La3Zn4Ga4 (space group Immm, orthorhombic) / r2SCAN meta-GGA / total spin moment per formula unit 0.00 μB
chalcopyrite MnGeP2 / rVV10 (remark: in its own antiferromagnetic order) / total magnetic moment 0.00 μB/formula unit